Calculated properties

SrCuSi [P4/nmm, tetragonal]
functional: HSE12s
cell volume: 132.3 Å³
number of formula units Z: 2

ScRhNi<sub>2</sub> [P4/mmm, tetragonal]
functional: GGA-PBEsol
unit cell volume (Z = 1): 52.09 Å³
volume per atom: 13.02 Å³

In<sub>2</sub>Ga<sub>2</sub>N<sub>3</sub>Sb [R3m, rhombohedral]
functional: GGA-PBEsol
cell volume V (hexagonal axes, 24 atoms): 409.5 Å³

MnPd<sub>2</sub>Al<sub>4</sub> [R-3m, rhombohedral]
functional: r²SCAN
volume of the conventional unit cell (hexagonal axes): 322.6 Å³
number of formula units Z: 3

Ti2Mn2VFeAl2 [P-4m2]
functional: MACE-MPA-0 (machine-learned potential)
unit cell volume (Z = 1): 107.4 Å³
volume per atom: 13.42 Å³

brannerite-type MgV<sub>2</sub>O<sub>6</sub>
functional: r²SCAN
volume of the conventional unit cell: 202.3 Å³
number of formula units Z: 2

Y<sub>2</sub>Ni<sub>2</sub>In [Cmmm, orthorhombic]
functional: r²SCAN
cell volume V: 203.3 Å³
number of formula units Z: 2
volume per atom: 20.33 Å³

Sc<sub>3</sub>Zr<sub>3</sub>Ni<sub>2</sub> [Cm, monoclinic]
functional: r²SCAN
cell volume V (16 atoms): 325.0 Å³

Hf10Ga3PbSnC6 [P3m1]
functional: GGA-PBEsol
volume of the unit cell: 337.5 Å³
number of atoms in the cell: 21
volume per atom: 16.07 Å³

ZrOTe [P4/nmm, tetragonal]
functional: r2SCAN+rVV10
unit cell volume: 119.5 Å³
number of atoms in the cell: 6
volume per atom: 19.91 Å³

Hf<sub>2</sub>ZrB<sub>2</sub>C<sub>2</sub> [R-3m, rhombohedral]
functional: r²SCAN
conventional cell volume (hexagonal axes, Z = 3): 243.0 Å³

La2Mg7 [R-3m]
functional: r²SCAN
unit cell volume (hexagonal axes, 54 atoms): 1460 Å³

Li<sub>3</sub>AgBi<sub>4</sub>Zr<sub>2</sub>O<sub>8</sub>Se<sub>4</sub> [C222, orthorhombic]
functional: GGA-PBEsol
unit cell volume (44 atoms): 683.8 Å³

Mg<sub>3</sub>La<sub>4</sub>Sn [R-3m, rhombohedral]
functional: GGA-PBEsol
unit cell volume (hexagonal axes, Z = 3): 709.9 Å³

GeZrN<sub>2</sub> [P4/mmm, tetragonal]
functional: GGA-PBEsol
unit cell volume (Z = 1): 47.31 Å³
volume per atom: 11.83 Å³

Nb
functional: PET-MAD-S 1.6 (machine-learned potential)
unit cell volume: 36.45 Å³
number of atoms in the cell: 2
volume per atom: 18.22 Å³